According to DFT-PBEsol, WMn (Cmmm, orthorhombic) has a volume of the unit cell (4 atoms) of 53.76 Å³ and a volume per atom of 13.44 Å³.
According to DFT-r2SCAN, Ga7P6Sb (R3m) has a volume of the unit cell (hexagonal axes) of 896.7 Å³, a number of atoms in the cell of 42 and a volume per atom of 21.35 Å³.
At the r2SCAN+rVV10 level, C4H2OS4 (P21/c) shows a volume of the unit cell of 636.2 Å³ and a number of atoms in the cell of 44.
At the DFT-HSE06 level, TaFe4Zn (F-43m, cubic) (remark: doubtful) shows a volume of the unit cell (24 atoms) of 334.8 Å³.
According to PET-OMat-S (machine-learned potential), Pd2Ni3B2 (C2/m, monoclinic) has a volume of the unit cell (Z = 2) of 147.3 Å³.
According to r2SCAN+rVV10, RbK2UTe4 (P2/m, monoclinic) has a volume of the unit cell of 317.5 Å³ and a number of formula units Z of 1.
According to DFT-r2SCAN, RhAu2Zn5 (I4/mmm) has a volume of the unit cell (16 atoms) of 233.9 Å³.
According to DFT (LDA), CdCu (Amm2, orthorhombic) has a volume of the unit cell of 64.43 Å³, a number of formula units Z of 2 and a volume per atom of 16.11 Å³.
According to DFT-r2SCAN, Ga5B2As4Sb3 (R3m, rhombohedral) has a volume of the unit cell (hexagonal axes) of 944.5 Å³, a number of formula units Z of 3 and a volume per atom of 22.49 Å³.
According to DFT-r2SCAN, YRh2Si2 (I4/mmm) has a volume of the unit cell of 162.6 Å³, a number of atoms in the cell of 10 and a volume per atom of 16.26 Å³.
At the r2SCAN+U level, BaNi2Sc8O15 (Cmc21) shows a volume of the unit cell of 1252 Å³ and a number of formula units Z of 4.
According to DFT-PBEsol, Ba2LaTaO6 (P4/mmm, tetragonal) has a volume of the unit cell (Z = 1) of 163.6 Å³ and a volume per atom of 16.36 Å³.
At the rSCAN level, bcc molybdenum shows a volume of the unit cell (2 atoms) of 31.25 Å³ and a volume per atom of 15.62 Å³.
At the EAM (force field) level, Fe3Ni2 (R-3m, rhombohedral) shows a volume of the unit cell (hexagonal axes) of 174.1 Å³ and a number of formula units Z of 3.
According to DFT-r2SCAN, La4O5 (P-3m1, trigonal) has a volume of the unit cell of 1313 Å³, a number of atoms in the cell of 72 and a volume per atom of 18.23 Å³.
According to DFT-r2SCAN, CaScTiPt2 (I-4m2, tetragonal) has a volume of the unit cell of 212.0 Å³ and a number of formula units Z of 2.
At the DFT-r2SCAN level, zinc orthoperiodate (Zn5I2O12) (P312, trigonal) shows a volume of the unit cell of 204.8 Å³, a number of formula units Z of 1 and a volume per atom of 10.78 Å³.
According to DFT-PBEsol, ordered Sn0.5Ge0.5 (F222, orthorhombic) has a volume of the unit cell (24 atoms) of 544.5 Å³.
According to DFT-r2SCAN, CaTi4Sn3O12 (P21/m, monoclinic) has a volume of the unit cell of 572.8 Å³ and a number of atoms in the cell of 40.
According to DFT-r2SCAN, Cs3IrO5 (I4/mcm) has a volume of the unit cell of 845.3 Å³, a number of formula units Z of 4 and a volume per atom of 23.48 Å³.
According to DFT-PBEsol, LaLuTa2O8 (P2, monoclinic) has a volume of the unit cell of 152.5 Å³ and a number of formula units Z of 1.
According to DFT-r2SCAN, Mn5Fe2Ni3 (P4/mmm, tetragonal) (remark: doubtful: it relaxed to a cell whose proportions differ from the given one's by over 8%) has a volume of the unit cell of 127.1 Å³, a number of atoms in the cell of 10 and a volume per atom of 12.71 Å³.
At the DFT-HSE06 level, hexavanadium tridecaoxide (V6O13) (C2/m, monoclinic) shows a volume of the unit cell (38 atoms) of 432.1 Å³.
At the GFN1-xTB (tight binding) level, In6PAs5 (R3, rhombohedral) shows a volume of the unit cell (hexagonal axes) of 999.4 Å³ and a number of formula units Z of 3.